We ran PBEsol on PbGeO4 in Pnc2 and found that its unit-cell volume (Z = 2) is 137.6 Å³.
We ran PBEsol on B2 MgAg in Pm-3m, cubic and found that its unit cell volume is 35.37 Å³, its number of formula units Z is 1 and its volume per atom is 17.69 Å³.
When orthorhombic BiSc3Te6 in Pmc21, orthorhombic is calculated with r²SCAN+rVV10, the unit-cell volume (Z = 2) is 634.2 Å³.
We ran EAM (force field) on Ti2Ag in I4/mmm and found that its volume of the unit cell (6 atoms) is 107.4 Å³.
We ran MEAM (force field) on hcp Mg in P63/mmc and found that its conventional cell volume is 46.35 Å³ and its number of atoms in the cell is 2.
When tetragonal Sn2Ge2SeTe3 in I4/mmm, tetragonal is calculated with PET-OMAD-S (machine-learned potential), the volume of the unit cell is 437.1 Å³ and the number of formula units Z is 2.
When orthorhombic Hf4Ta3Mo4Os in Amm2, orthorhombic is calculated with r2SCAN, the unit cell volume is 442.8 Å³, the number of atoms in the cell is 24 and the volume per atom is 18.45 Å³.
When rhombohedral Sn3Te4 in R-3m, rhombohedral is calculated with r2SCAN, the volume of the conventional unit cell (hexagonal axes, 21 atoms) is 689.0 Å³ and the volume per atom is 32.81 Å³.
We ran HSE06 on cubic HfTi3Rh4As4 in P-43m, cubic and found that its cell volume is 203.5 Å³ and its number of atoms in the cell is 12.
We ran PBE on rhombohedral La2NiZnO6 in R-3, rhombohedral and found that its cell volume V (hexagonal axes) is 356.9 Å³ and its number of atoms in the cell is 30.
When monoclinic Zn16Se15Br in Cm, monoclinic is calculated with PBEsol, the unit-cell volume (Z = 2) is 1464 Å³.
When CdZnS2 in P-4m2 is calculated with PBEsol, the cell volume is 175.0 Å³ and the number of atoms in the cell is 8.